crystal & space group & theory & average volume of cesium atoms by Bader partitioning [Å^3] & average volume of lithium atoms by Bader partitioning [Å^3] & average volume of arsenic atoms by Bader partitioning [Å^3] \\
\hline
orthorhombic Cs2LiAs (cesium lithium arsenide) & Cmcm & r²SCAN+rVV10 & 40.4 & 4.8 & 60.2 \\